Calculated properties

Experimentally, MnO2 (phase not stated) has a refractive index of 2.25 (at 589 nm).
Task: estimate the r2SCAN+U+rVV10 shifted to the HSE06 gap result for MnO2 (R-3m).
Answer: refractive index at long wavelengths 2.48, electronic permittivity 6.13, refractive index at 589 nm 2.62, birefringence at long wavelengths 0.509, birefringence at 589 nm 0.581 and Abbe number 13

Task: estimate the r2SCAN shifted to the HSE06 gap result for TiOF2 (C222_1).
Answer: refractive index at long wavelengths 1.88, electronic permittivity 3.53, refractive index at 589 nm 1.93, birefringence at long wavelengths 0.120, birefringence at 589 nm 0.138 and Abbe number 23

Q: What does r2SCAN shifted to the HSE06 gap give for Ba2Sn (Fm-3m)?
A: The refractive index at long wavelengths is 3.27, the electronic permittivity is 10.7, the refractive index at 589 nm is 3.79, the onset of direct absorption at 1 per μm is 0.67 eV, the calculated onset above band gap is 0.14 eV and the onset of direct absorption at 10 per μm is 1.55 eV.

Q: What does r2SCAN shifted to the HSE06 gap with spin–orbit coupling give for cubic perovskite RbPbCl3 (Pm-3m)?
A: The refractive index at long wavelengths is 1.98, the electronic permittivity is 3.90, the refractive index at 589 nm is 2.11, the onset of direct absorption at 1 per μm is 1.47 eV, the calculated onset above band gap is 0.12 eV and the onset of direct absorption at 10 per μm is 3.01 eV.

Q: What does r2SCAN shifted to the HSE06 gap with spin–orbit coupling give for Na2Pb3Cl8 (C2/m)?
A: The refractive index at long wavelengths is 1.93, the electronic permittivity is 3.73, the refractive index at 589 nm is 2.00, the birefringence at long wavelengths is 0.018, the birefringence at 589 nm is 0.021 and the Abbe number is 18.

Q: What does r2SCAN+rVV10 shifted to the HSE06 gap give for Sr5Sb2OS (P4/mmm)?
A: The refractive index at long wavelengths is 2.54, the electronic permittivity is 6.47, the refractive index at 589 nm is 2.92, the birefringence at long wavelengths is 0.023, the birefringence at 589 nm is 0.025 and the onset of direct absorption at 1 per μm is 1.63 eV.

Task: estimate the r2SCAN+rVV10 shifted to the HSE06 gap result for C8H12CdN6S4 (P2_1/c).
Answer: refractive index at long wavelengths 1.83, electronic permittivity 3.36, refractive index at 589 nm 1.88, birefringence at long wavelengths 0.235, birefringence at 589 nm 0.262 and Abbe number 27

Task: estimate the r2SCAN+U shifted to the HSE06 gap result for CrTa2O5N (C2/m).
Answer: refractive index at long wavelengths 2.38, electronic permittivity 5.67, refractive index at 589 nm 2.48, birefringence at long wavelengths 0.326, birefringence at 589 nm 0.396 and Abbe number 17